DFT results

DFT (PBEsol) predicts that Pd3Co7 [C2/m] has a mean bond length between the Co site and its 12 nearest neighbours of 2.554 angstrom.